DFT results

With DFT-r2SCAN, we obtain for Al3BP4 [Amm2] an E_form of -0.48 eV atom⁻¹.
With r2SCAN+D3(BJ)-ATM, we obtain for Ag2LiRhH6 [P-3m1] an E_form of -0.07 eV atom⁻¹.
Calculations on Ta2SrO6 [No. 62] with r2SCANh yield an E_form of -3.31 eV atom⁻¹.
With DFT-r2SCAN, we obtain for Sn2InAgBa [No. 107] an E_form of -0.46 eV atom⁻¹.